MnNb3S6 (P6322, no. 182); r²SCAN; 3d-projected local density of states at the Fermi level per eV per manganese atom: 0.21; 4d-projected local density of states at the Fermi level per eV per niobium atom: 0.76; 3p-projected local density of states at the Fermi level per eV per sulfur atom: 0.11
CePdGa (Pnma); r²SCAN; 5d-projected local density of states at the Fermi level per eV per cerium atom: 0.51; 4f-projected local density of states at the Fermi level per eV per cerium atom: 0.76; 4d-projected local density of states at the Fermi level per eV per palladium atom: 0.11; 4s-projected local density of states at the Fermi level per eV per gallium atom: 0.036; 4p-projected local density of states at the Fermi level per eV per gallium atom: 0.43
Ba6In2NF (Fm-3m, no. 225); r2SCAN+rVV10; 5d-projected local density of states at the Fermi level per eV per barium atom: 0.50; 5s-projected local density of states at the Fermi level per eV per indium atom: 0.019; 5p-projected local density of states at the Fermi level per eV per indium atom: 1.24; 2p-projected local density of states at the Fermi level per eV per nitrogen atom: 0.018; 2p-projected local density of states at the Fermi level per eV per fluorine atom: 0.002
Zr4MnNiP2 (Pm, no. 6); r²SCAN; 4d-projected local density of states at the Fermi level per eV per zirconium atom: 0.62; 3d-projected local density of states at the Fermi level per eV per manganese atom: 0.44; 3d-projected local density of states at the Fermi level per eV per nickel atom: 0.30; 3p-projected local density of states at the Fermi level per eV per phosphorus atom: 0.081